First-principles data

| formula | symmetry | functional | remark | dissociation barrier of adsorbed N2 (RPBE) [eV] | activation barrier E_a for dissociating gaseous N2 on the surface, calculated with the RPBE functional [eV] | RPBE dissociative adsorption energy of N2 (adjacent fragments) [eV] | RPBE transition-state energy for N2 dissociation [eV] |
|---|---|---|---|---|---|---|---|
| MnFe5Ge3(0001) surface | P-31m, No. 162 | RPBE | on (0001), next to Fe, Ge and Mn | 2.76 | 2.47 | 1.87 | 2.47 |